## PdPt5Cu6 in P2/m
DFT-r2SCAN results
density of states at the Fermi level: 0.71 per eV per atom

## Ru2ZrAl in P4/mmm
DFT-r2SCAN results
density of states at the Fermi level: 0.47 per eV per atom

## Ca5Ag12Zn2 in C2/m
DFT-r2SCAN results
density of states at the Fermi level: 0.38 per eV per atom

## MoPd6Cu in P4/mmm
DFT-r2SCAN results
density of states at the Fermi level: 0.54 per eV per atom

## Pr4C2Cl5 in Immm
DFT-r2SCAN results
density of states at the Fermi level: 0.18 per eV per atom

## SmZn12 in I4/mmm
DFT-r2SCAN results
density of states at the Fermi level: 0.18 per eV per atom

## U2FeAl20 in I-42m
DFT-r2SCAN results
density of states at the Fermi level: 0.45 per eV per atom

## CaNi5P2 in Immm
DFT-r2SCAN results
density of states at the Fermi level: 0.64 per eV per atom

## BaBiTeO6 in P312
DFT-r2SCAN results
density of states at the Fermi level: 0.20 per eV per atom

## Hf4GaC2Se in P-6m2
DFT-r2SCAN results
density of states at the Fermi level: 0.18 per eV per atom

## Ti2CoNi9 in P4/mmm
DFT-r2SCAN results
density of states at the Fermi level: 0.77 per eV per atom

## CaIrZnGa in Amm2
DFT-r2SCAN results
density of states at the Fermi level: 0.37 per eV per atom

## LaRhGa2Si in Imm2
DFT-r2SCAN results
density of states at the Fermi level: 0.43 per eV per atom

## Ba4AuZn in P4/mmm
r2SCAN+rVV10 results
density of states at the Fermi level: 0.93 per eV per atom

## Fe2Rh3Pt4 in C2/m
DFT-r2SCAN results
density of states at the Fermi level: 0.89 per eV per atom

## FeCoGaAl in I-4m2
DFT-r2SCAN results
density of states at the Fermi level: 0.25 per eV per atom

## Y3Mg4 in P6_3/m
DFT-r2SCAN results
density of states at the Fermi level: 0.81 per eV per atom

## SrCu4Au8 in I4/mmm
DFT-r2SCAN results
density of states at the Fermi level: 0.25 per eV per atom

## La2IrPd3Sn4 in P-4m2
DFT-r2SCAN results
density of states at the Fermi level: 0.54 per eV per atom

## Ca2ZnGa in Amm2
DFT-r2SCAN results
density of states at the Fermi level: 0.60 per eV per atom

## Y5RuRh2 in Pbam
DFT-r2SCAN results
density of states at the Fermi level: 0.59 per eV per atom

## Zr3Pd4Zn4 in Immm
DFT-r2SCAN results
density of states at the Fermi level: 0.65 per eV per atom

## Y6Mg2ON in Fm-3m
DFT-r2SCAN results
density of states at the Fermi level: 0.45 per eV per atom

## FrPdTe in C2/m
r2SCAN+rVV10 results
density of states at the Fermi level: 0.30 per eV per atom

## ordered La3NSe1.5S0.5 in C2/m
DFT-r2SCAN results
density of states at the Fermi level: 0.41 per eV per atom

## Sc3RuAl3Sn2 in P-62m
DFT-r2SCAN results
density of states at the Fermi level: 0.28 per eV per atom

## CaZrAs in P4/nmm
DFT-r2SCAN results
density of states at the Fermi level: 0.24 per eV per atom

## Ti5Mo4In in P4/mmm
DFT-r2SCAN results
density of states at the Fermi level: 1.26 per eV per atom

## TiMo in Imma
DFT-r2SCAN results
density of states at the Fermi level: 1.11 per eV per atom

## LaCu4P2 in R-3m
DFT-r2SCAN results
density of states at the Fermi level: 0.17 per eV per atom

## Mg9In2Bi in P4/mmm
DFT-r2SCAN results
density of states at the Fermi level: 0.38 per eV per atom

## CaNiRh in Imma
DFT-r2SCAN results
density of states at the Fermi level: 0.60 per eV per atom